Ni$_{3}$Sn (#59) by DFT (r2SCAN) -> N(E$_{F}$) 0.57 per eV per atom
Nb2VFe3 (P63/mmc) by DFT (r2SCAN) -> N(E$_{F}$) 0.54 per eV per atom
Au$_{3}$Ga$_{3}$Pd (#12) by DFT (r2SCAN) -> N(E$_{F}$) 0.24 per eV per atom
Mo$_{4}$Sc (#87) by DFT (r2SCAN) -> N(E$_{F}$) 0.82 per eV per atom
Al$_{2}$Sc$_{3}$Zn$_{9}$ (#71) by DFT (r2SCAN) -> N(E$_{F}$) 0.36 per eV per atom
As$_{2}$BNi$_{6}$ (#189) by DFT (r2SCAN) -> N(E$_{F}$) 0.25 per eV per atom
AlAuPdZn (#99) by DFT (r2SCAN) -> N(E$_{F}$) 0.26 per eV per atom
Ag$_{3}$Pt$_{8}$Y (#160) by DFT (r2SCAN) -> N(E$_{F}$) 0.56 per eV per atom
Sb$_{3}$Zr$_{4}$ (#220) by DFT (r2SCAN) -> N(E$_{F}$) 0.72 per eV per atom
Ge$_{3}$La$_{2}$Pd (#69) by DFT (r2SCAN) -> N(E$_{F}$) 0.58 per eV per atom
BiSnTi$_{4}$ (#12) by DFT (r2SCAN) -> N(E$_{F}$) 0.61 per eV per atom
CuSi$_{2}$V (#129) by DFT (r2SCAN) -> N(E$_{F}$) 0.18 per eV per atom
MgPd$_{4}$Sc$_{2}$Sn (#166) by DFT (r2SCAN) -> N(E$_{F}$) 0.37 per eV per atom
B$_{2}$GaNi$_{5}$ (#71) by DFT (r2SCAN) -> N(E$_{F}$) 0.41 per eV per atom
B$_{4}$Ca$_{2}$CoRu$_{3}$ (#115) by DFT (r2SCAN) -> N(E$_{F}$) 0.34 per eV per atom
Bi2PdRhSr2 (Ibam, no. 72) by r²SCAN+rVV10 -> N(E$_{F}$) 0.78 per eV per atom
Ti4AuGeC2 (P-6m2) by DFT (r2SCAN) -> N(E$_{F}$) 0.59 per eV per atom
Ti4Nb4Pt (Fmmm) by DFT (r2SCAN) -> N(E$_{F}$) 1.00 per eV per atom
La$_{6}$RuSb$_{2}$ (#189) by r²SCAN+rVV10 -> N(E$_{F}$) 0.78 per eV per atom
AlCoGa$_{2}$ (#63) by DFT (r2SCAN) -> N(E$_{F}$) 0.26 per eV per atom
Ga$_{4}$Rh$_{3}$Ru (#123) by DFT (r2SCAN) -> N(E$_{F}$) 0.21 per eV per atom
Ac$_{3}$N$_{5}$P (#140) by DFT (r2SCAN) -> N(E$_{F}$) 0.30 per eV per atom
Sc6TcTl2 (P-62m) by DFT (r2SCAN) -> N(E$_{F}$) 0.87 per eV per atom
GeHf$_{5}$Sn$_{3}$ (#193) by DFT (r2SCAN) -> N(E$_{F}$) 0.41 per eV per atom
RhRuSe$_{4}$ (#14) by DFT (r2SCAN) -> N(E$_{F}$) 0.55 per eV per atom
Al$_{2}$HfMn (#63) by DFT (r2SCAN) -> N(E$_{F}$) 0.26 per eV per atom
Ca$_{3}$Ga$_{2}$Si$_{3}$ (#63) by DFT (r2SCAN) -> N(E$_{F}$) 0.42 per eV per atom
Cu$_{6}$GaSi (#187) by DFT (r2SCAN) -> N(E$_{F}$) 0.30 per eV per atom
CSbSc$_{3}$ (#63) by DFT (r2SCAN) -> N(E$_{F}$) 0.66 per eV per atom
Al$_{4}$CoIrY$_{2}$ (#38) by DFT (r2SCAN) -> N(E$_{F}$) 0.66 per eV per atom
AuIn$_{5}$Sr (#123) by DFT (r2SCAN) -> N(E$_{F}$) 0.42 per eV per atom
Se$_{4}$SiY$_{5}$ (#87) by DFT (r2SCAN) -> N(E$_{F}$) 0.39 per eV per atom